r2SCAN run on CuSi2 in C2/m, No. 12 finished: ρ_calc = 4.00 g/cm^3, energy above the lowest-energy combination of other phases = 53 meV atom⁻¹, crystal binding energy relative to isolated atoms = 4.39 eV/atom, electronic density of states at the Fermi level N(E_F) = 0.10 per eV per atom
r2SCAN run on B2Mo2Ru in Pnnm, No. 58 finished: ρ_calc = 9.49 g/cm^3, energy above the lowest-energy combination of other phases = 15 meV atom⁻¹, crystal binding energy relative to isolated atoms = 6.39 eV/atom, electronic density of states at the Fermi level N(E_F) = 0.64 per eV per atom
r2SCAN run on Al2BaSe4 in Cccm, No. 66 finished: ρ_calc = 4.112 g/cm^3, average nearest-neighbour interatomic distance = 2.535 angstrom, unit-cell parameter a = 6.213 angstrom, b = 11.46 angstrom, c-axis length = 11.50 angstrom, average Se-site bond length (2 nearest neighbors) = 2.402 angstrom; vs lab value: Al2BaSe4 (P4/nnc): density 4.18 g/cm³ (directly measured density)
r2SCAN run on Be3O5Ti in P21, No. 4 finished: ρ_calc = 3.51 g/cm^3, energy above the lowest-energy combination of other phases = 169 meV atom⁻¹, crystal binding energy relative to isolated atoms = 6.29 eV/atom
r2SCAN run on As3GaSnZn in Imm2, No. 44 finished: ρ_calc = 5.401 g/cm^3, average nearest-neighbour interatomic distance = 2.486 angstrom, unit-cell parameter a = 4.103 angstrom, b = 4.129 angstrom, c-axis length = 17.37 angstrom, average As-site bond length (4 nearest neighbors) = 2.518 angstrom
r2SCAN run on Hf4N8TiZr2 in I4/mmm, No. 139 finished: ρ_calc = 9.75 g/cm^3, energy above the lowest-energy combination of other phases = 22 meV atom⁻¹, crystal binding energy relative to isolated atoms = 7.22 eV/atom, electronic density of states at the Fermi level N(E_F) = 0.24 per eV per atom
r2SCAN run on BaNi2SnSb in P4/nmm finished: ρ_calc = 7.52 g/cm^3
r2SCAN run on h-InO3Y finished: ρ_calc = 5.97 g/cm^3, energy above the lowest-energy combination of other phases = 4 meV atom⁻¹, crystal binding energy relative to isolated atoms = 5.85 eV/atom
r2SCAN run on Pu6TaO12 in R-3 finished: ρ_calc = 10.94 g/cm^3, energy above the lowest-energy combination of other phases = -3 meV atom⁻¹, crystal binding energy relative to isolated atoms = 6.72 eV/atom, electronic density of states at the Fermi level N(E_F) = 0.72 per eV per atom
rev-vdW-DF2 run on ordered Ga2SSe1.5Te0.5 in Pm, No. 6 finished: ρ_calc = 5.077 g/cm^3, average nearest-neighbour interatomic distance = 2.424 angstrom, unit-cell parameter a = 6.585 angstrom, b = 3.654 angstrom, c-axis length = 9.621 angstrom, β (conventional cell) = 91.61 deg
HSE06 run on AgI4Li3 in Pc, No. 7 finished: ρ_calc = 3.926 g/cm^3, average nearest-neighbour interatomic distance = 2.781 angstrom, unit-cell parameter a = 7.902 angstrom, b = 9.127 angstrom, c-axis length = 7.919 angstrom, β (conventional cell) = 109.5 deg
r2SCAN run on BaHgZn4 in P6/mmm, No. 191, no spin finished: ρ_calc = 7.47 g/cm^3, crystal binding energy relative to isolated atoms = 1.55 eV/atom, electronic density of states at the Fermi level N(E_F) = 0.465 per eV per atom
PBEsol run on MgN4Ti3 in Pm-3m, No. 221 finished: ρ_calc = 4.98 g/cm^3, energy above the lowest-energy combination of other phases = 10 meV atom⁻¹, electronic density of states at the Fermi level N(E_F) = 0.25 per eV per atom
r2SCAN run on tetragonal LaO4V in I41/amd, No. 141 finished: ρ_calc = 4.62 g/cm^3, energy above the lowest-energy combination of other phases = -172 meV atom⁻¹, crystal binding energy relative to isolated atoms = 6.61 eV/atom
r2SCAN run on TaRh in P4/mmm finished: ρ_calc = 15.10 g/cm^3, crystal binding energy relative to isolated atoms = 7.20 eV/atom, electronic density of states at the Fermi level N(E_F) = 0.706 per eV per atom
r²SCAN+rVV10 run on CuInSe4Sn in I-4, No. 82 finished: ρ_calc = 5.52 g/cm^3, energy above the lowest-energy combination of other phases = 14 meV atom⁻¹, crystal binding energy relative to isolated atoms = 3.49 eV/atom; vs lab value: CuInSe4Sn (tetragonal): density 5.7 g/cm³ (experimental)
r²SCAN+rVV10 run on a-As50Sn15Te35 (remark: a learned potential made the glass) finished: density d = 5.54 g/cm^3
r2SCAN run on GaO6SbSn in P42nm, No. 102 finished: ρ_calc = 6.70 g/cm^3, energy above the lowest-energy combination of other phases = -6 meV atom⁻¹, crystal binding energy relative to isolated atoms = 4.68 eV/atom
r2SCAN run on BaP3Pd5 in Cmcm, No. 63 finished: ρ_calc = 8.04 g/cm^3, energy above the lowest-energy combination of other phases = 3 meV atom⁻¹, crystal binding energy relative to isolated atoms = 4.37 eV/atom, electronic density of states at the Fermi level N(E_F) = 0.40 per eV per atom
r2SCAN run on CrIrRu2 in Cmcm, No. 63 finished: ρ_calc = 13.68 g/cm^3, energy above the lowest-energy combination of other phases = 27 meV atom⁻¹, crystal binding energy relative to isolated atoms = 5.90 eV/atom, electronic density of states at the Fermi level N(E_F) = 0.71 per eV per atom
r²SCAN+U run on ZnCoF5 in C2/c (remark: elastically unstable) finished: ρ_calc = 4.29 g/cm^3
r2SCAN run on Mn2Au4Zn3 in C2/m finished: ρ_calc = 12.7 g/cm^3
r²SCAN+rVV10 run on a-Hf0.68Si0.21La0.11O1.945 (remark: a learned potential made the glass) finished: density d = 7.52 g/cm^3
r2SCAN run on BeCaO5Pr2 in Pna21, No. 33 finished: ρ_calc = 6.07 g/cm^3, energy above the lowest-energy combination of other phases = -17 meV atom⁻¹